{"compound": "monoclinic PtGeSeS2", "space_group": "C2/m, no. 12", "method": "r2SCAN+rVV10", "elastic constant (C11) [GPa]": 37.5, "elastic constant (C12) [GPa]": 11.0, "elastic constant (C13) [GPa]": 10.6, "elastic constant (C22) [GPa]": 166, "elastic constant (C23) [GPa]": 21.9, "elastic constant (C33) [GPa]": 37.9}
{"compound": "Mg3TiO2(BO3)2", "space_group": "Pmc21", "method": "r2SCAN", "elastic constant (C44) [GPa]": 100, "elastic constant (C55) [GPa]": 43.8, "elastic constant (C66) [GPa]": 52.3}
{"compound": "orthorhombic calcium nickel gallium carbide (Ca2Ni2GaC)", "space_group": "Immm, no. 71", "method": "r2SCAN", "elastic constant (C44) [GPa]": 15.4, "elastic constant (C55) [GPa]": 30.7, "elastic constant (C66) [GPa]": 46.9}
{"compound": "orthorhombic intermetallic Ba3Au3Zn2", "space_group": "Cmcm, no. 63", "method": "r2SCAN", "elastic constant (C11) [GPa]": 55.2, "elastic constant (C12) [GPa]": 25.5, "elastic constant (C13) [GPa]": 20.9, "elastic constant (C22) [GPa]": 45.7, "elastic constant (C23) [GPa]": 24.5, "elastic constant (C33) [GPa]": 39.8}
{"compound": "hexagonal AuHf4GeN2", "space_group": "P-6m2, no. 187", "method": "r2SCAN", "elastic constant (C11) [GPa]": 286, "elastic constant (C12) [GPa]": 119, "elastic constant (C13) [GPa]": 138, "elastic constant (C33) [GPa]": 321, "elastic constant (C44) [GPa]": 101}
{"compound": "Ca6Mg3Al", "space_group": "P21/m", "method": "r2SCAN", "elastic constant (C46) [GPa]": 5.8}
{"compound": "rhombohedral Rb2CdSe2O6", "space_group": "R-3m, no. 166", "method": "r2SCAN", "elastic constant (C11) [GPa]": 104, "elastic constant (C12) [GPa]": 43.4, "elastic constant (C13) [GPa]": 24.6, "elastic constant (C33) [GPa]": 66.7, "elastic constant (C44) [GPa]": 14.6, "elastic constant (C14) [GPa]": -2.6}
{"compound": "orthorhombic intermetallic La3Cu3Zn8", "space_group": "Immm, no. 71", "method": "r2SCAN", "elastic constant (C44) [GPa]": 24.7, "elastic constant (C55) [GPa]": 16.5, "elastic constant (C66) [GPa]": 40.9}
{"compound": "tetragonal intermetallic CuAu9In2", "space_group": "P4/mmm, no. 123", "method": "r2SCAN", "elastic constant (C11) [GPa]": 148, "elastic constant (C12) [GPa]": 130, "elastic constant (C13) [GPa]": 129, "elastic constant (C33) [GPa]": 145, "elastic constant (C44) [GPa]": 17.9, "elastic constant (C66) [GPa]": 16.4}
{"compound": "monoclinic silver iridium sulfide (AgIrS2)", "space_group": "P2_1/m, no. 11", "method": "r2SCAN", "elastic constant (C11) [GPa]": 165, "elastic constant (C12) [GPa]": 63.9, "elastic constant (C13) [GPa]": 73.8, "elastic constant (C22) [GPa]": 164, "elastic constant (C23) [GPa]": 73.2, "elastic constant (C33) [GPa]": 247}
{"compound": "orthorhombic lanthanum cobalt oxide (La3CoO6)", "space_group": "Cmc2_1, no. 36", "method": "r2SCAN+U and HSE06", "elastic constant (C44) [GPa]": 41.4, "elastic constant (C55) [GPa]": 38.0, "elastic constant (C66) [GPa]": 33.6}
{"compound": "monoclinic intermetallic Ba2Cu2Zn3", "space_group": "C2/m, no. 12", "method": "r2SCAN", "elastic constant (C11) [GPa]": 74.4, "elastic constant (C12) [GPa]": 34.6, "elastic constant (C13) [GPa]": 24.4, "elastic constant (C22) [GPa]": 77.5, "elastic constant (C23) [GPa]": 42.5, "elastic constant (C33) [GPa]": 67.5}
{"compound": "orthorhombic potassium copper niobium selenide (KCu2NbSe4)", "space_group": "Ama2, no. 40", "method": "r2SCAN+rVV10 and r2SCAN", "elastic constant (C11) [GPa]": 47.5, "elastic constant (C12) [GPa]": 14.7, "elastic constant (C13) [GPa]": 12.8, "elastic constant (C22) [GPa]": 39.7, "elastic constant (C23) [GPa]": 15.9, "elastic constant (C33) [GPa]": 79.9}
{"compound": "monoclinic Ba3OSeS", "space_group": "P2_1/m, no. 11", "method": "r2SCAN+rVV10", "elastic constant (C46) [GPa]": 2.8}
{"compound": "LuSi", "space_group": "Cmcm", "method": "r2SCAN", "elastic constant (C11) [GPa]": 180, "elastic constant (C12) [GPa]": 43.2, "elastic constant (C13) [GPa]": 77.2, "elastic constant (C22) [GPa]": 235, "elastic constant (C23) [GPa]": 28.1, "elastic constant (C33) [GPa]": 205}
{"compound": "monoclinic magnesium zinc oxide (Mg2ZnO3)", "space_group": "Cc, no. 9", "method": "r2SCAN", "elastic constant (C11) [GPa]": 219, "elastic constant (C12) [GPa]": 99.3, "elastic constant (C13) [GPa]": 80.1, "elastic constant (C22) [GPa]": 219, "elastic constant (C23) [GPa]": 79.5, "elastic constant (C33) [GPa]": 240}